Calculated properties

Formula; Symmetry; Case; Theory; Electronic specific heat coefficient [mJ/(mol K²)]
L12 TiCo3; Pm-3m; biaxially strained by -0.75% in the (001) plane; PBEsol+DMFT; 23.744
monoclinic Ag2 Co2 Ir3; Cm; biaxially strained by -0.8% in the (001) plane; PBEsol+DMFT; 50.743
HfNi7; P-6m2; +3.6% shear strain between [1-100] and [0001]; PBEsol+DMFT; 61.160
NbTa7; P4/mmm; -; PBEsol+DMFT; 26.000
trigonal C2 N1 Nb6; P312; -; PBEsol+DMFT; 7.641
Y2Rh3Zn; R-3m; -; PBEsol+DMFT; 9.498
orthorhombic Au2 Pd1; Cmcm; -; PBEsol+DMFT; 2.259
orthorhombic Au1 Mo1; Pmmn; -; PBEsol+DMFT; 3.496